First-principles data

We ran AM05 on rocksalt KCl and found that its unit cell volume is 255.4 Å³ and its number of formula units Z is 4.